Calculated properties

Ag4In2Mg3 (#164)
functional: r2SCAN meta-GGA
wavelength (dip in reflectance): 710 nm
reflectance (dip in reflectance): 62 %

AuSrZn (#12)
functional: r2SCAN meta-GGA
wavelength (dip in reflectance): 630 nm
reflectance (dip in reflectance): 54 %

Ti2PdPt (Cmmm)
functional: r2SCAN meta-GGA
wavelength (dip in reflectance): 400 nm
reflectance (dip in reflectance): 45 %

Hf2Rh3Ti (#71)
functional: r2SCAN meta-GGA
wavelength (dip in reflectance): 400 nm
reflectance (dip in reflectance): 47 %

stannite Cu2HgSe4Sn (#121)
functional: r2SCAN meta-GGA
wavelength (dip in reflectance): 440 nm
reflectance (dip in reflectance): 25 %

MoPt2-type Pt2W
functional: r2SCAN meta-GGA
wavelength (dip in reflectance): 580 nm
reflectance (dip in reflectance): 53 %

Ba3Mg (#123)
functional: r2SCAN meta-GGA
wavelength (dip in reflectance): 460 nm
reflectance (dip in reflectance): 44 %

Cu5Zn4Al (P4/mmm)
functional: r2SCAN meta-GGA
wavelength (dip in reflectance): 590 nm
reflectance (dip in reflectance): 45 %